Calculated properties

ThAl$_{2}$ [I4$_{1}$/amd, no. 141] by DFT (r2SCAN) -> mass per unit volume 6.71 g/cc, cohesive energy E$_{c}$ 4.88 eV atom⁻¹, electronic density of states at the Fermi level N(E$_{F}$) 0.103 per eV per atom; vs experiment: ThAl2 (P6/mmm): density 6.822 g/cm³ (X-ray density)
glassy hafnium barium oxide (Hf$_{0.57}$Ba$_{0.43}$O$_{1.57}$) by r2SCAN+rVV10 (remark: a learned potential made the glass) -> mass density ρ$_{m}$ 7.235 g/cc, Young modulus 74.064 GPa, ⟨CN_cation⟩ 6.246, mean bond length 2.396 Å, formation energy per atom (E$_{form}$) -3.533 eV atom⁻¹
Zr$_{4}$Co$_{2}$In$_{4}$Sn [P2/m, no. 10] by DFT (r2SCAN) -> mass per unit volume 7.88 g/cc, energy relative to competing phases 22 meV per atom, cohesive energy E$_{c}$ 4.51 eV atom⁻¹, electronic density of states at the Fermi level N(E$_{F}$) 0.28 per eV per atom
SrMg$_{2}$Hf$_{2}$O$_{7}$ [I4/mmm, no. 139] by DFT (r2SCAN) -> mass per unit volume 6.743 g/cc, average nearest-neighbour interatomic distance 2.133 Å, lattice parameter along the a axis 4.136 Å, unit cell dimension c 17.42 Å, average of the 5 shortest interatomic distances from the Hf site 2.060 Å
glassy Te-Se-Ge-Sb (25 at.% Se, 22 at.% Ge and 20 at.% Sb, balance Te) by r2SCAN+rVV10 (remark: a learned potential made the glass) -> mass density ρ$_{m}$ 5.337 g/cc, Young modulus 21.059 GPa, average number of nearest neighbors per atom 2.693, mean bond length 2.688 Å, formation energy per atom (E$_{form}$) -0.060 eV atom⁻¹
ZrNbN$_{2}$ [R$\bar{3}$m, no. 166] by DFT (r2SCAN) -> mass per unit volume 7.75 g/cc, energy relative to competing phases 108 meV per atom, cohesive energy E$_{c}$ 6.95 eV atom⁻¹, electronic density of states at the Fermi level N(E$_{F}$) 0.35 per eV per atom
InVTe3 [P21/m] by r2SCAN+rVV10 -> mass per unit volume 5.92 g/cc, energy relative to competing phases 75 meV per atom, cohesive energy E$_{c}$ 3.45 eV atom⁻¹, electronic density of states at the Fermi level N(E$_{F}$) 0.41 per eV per atom
thallium gallium diselenide [P$\bar{4}$m2, no. 115] by r2SCAN+rVV10 -> mass per unit volume 6.05 g/cc, energy relative to competing phases 176 meV per atom, cohesive energy E$_{c}$ 3.19 eV atom⁻¹; vs experiment: TlGaSe2 (C2/c): density 6.4 g/cm³
CeCoAl$_{4}$Si$_{2}$ [P4/mmm, no. 123] by DFT (r2SCAN) -> mass per unit volume 4.44 g/cc, energy relative to competing phases -34 meV per atom, cohesive energy E$_{c}$ 4.53 eV atom⁻¹, electronic density of states at the Fermi level N(E$_{F}$) 0.31 per eV per atom
Ag$_{2}$CoO$_{5}$ [C2/c, no. 15] by DFT (r2SCAN) -> mass per unit volume 6.44 g/cc, energy relative to competing phases 283 meV per atom, cohesive energy E$_{c}$ 3.35 eV atom⁻¹, electronic density of states at the Fermi level N(E$_{F}$) 0.24 per eV per atom
Ca$_{2}$CuSi [R3m, no. 160] by r2SCAN+rVV10 -> mass per unit volume 2.65 g/cc